compound & symmetry & theory & states at Fermi level with spin-orbit coupling [per eV per atom] \\
\hline
barium strontium palladium antimonide (Ba2SrPd4Sb3) & P-4m2 & r2SCAN+rVV10 & 0.43 \\
Hf2TiSe4 & C2/m & r2SCAN & 0.38 \\